Simulation summary

Q: What does r2SCAN meta-GGA give for the lutetium zirconium nitride LuZr2N3 (Immm)?
A: The lowest plasma frequency of any direction is 5.93 eV, the highest plasma frequency of any direction is 7.15 eV, the plasma frequency along a is 7.11 eV, the plasma frequency along b is 7.15 eV, the plasma frequency along c is 5.93 eV and the root-mean-square Fermi velocity is 9.24 10⁵ m/s.